Calculated properties

formula, symmetry, method, remark, result
BaMgSeSO8, "R3, #146", r2SCAN, -, "cell volume V (hexagonal axes, Z = 3) 475.1 Å³"
SnPb3S8, R-3, OFR2, -, cell volume V (hexagonal axes) 952.8 Å³; number of formula units Z 3; volume per atom 26.47 Å³
FeNi8Cu2, C2/m, MACE-MPA-0 (machine-learned potential), -, cell volume V (Z = 2) 246.4 Å³; volume per atom 11.20 Å³
Li2Al2Se3S, "Pm, #6", PBE, -, cell volume V 184.2 Å³; number of atoms in the cell 8
Ga4Te2SeS, "P3m1, #156", LDA, -, cell volume V 205.9 Å³; number of formula units Z 1
Zr4Au, "I4/mmm, #139", MACE-MPA-0 (machine-learned potential), -, cell volume V 220.1 Å³; number of formula units Z 2; volume per atom 22.01 Å³
Li2Fe3NbO8, "R-3m, #166", MACE-MPA-0 (machine-learned potential), not the ground state, cell volume V (hexagonal axes) 486.2 Å³; number of formula units Z 3
SnSiO4, "F-43m, #216", MACE-MPA-0 (machine-learned potential), -, cell volume V 550.3 Å³; number of formula units Z 4; volume per atom 22.93 Å³
ThFe2CSi, "Cmcm, #63", MACE-MPA-0 (machine-learned potential), -, cell volume V 282.4 Å³; number of formula units Z 4
Ti3V3C4, "P3m1, #156", r2SCAN, -, cell volume V (10 atoms) 113.7 Å³
LuInN2, "Pmc21, #26", HSEsol, -, cell volume V 125.5 Å³; number of atoms in the cell 8
In2SbAs, "Pmm2, #25", LDA, -, cell volume V 369.9 Å³; number of formula units Z 3; volume per atom 30.82 Å³
B2 MgSc, "Pm-3m, #221", r2SCAN, -, cell volume V (2 atoms) 46.55 Å³
RbNaInBr3, P21/m, r²SCAN+rVV10, -, cell volume V 454.7 Å³; number of atoms in the cell 12
BaCuSn3, I4mm, AM05, -, cell volume V (10 atoms) 261.0 Å³
Ag8Te2S, "C2/m, #12", r2SCAN, -, cell volume V (Z = 2) 469.5 Å³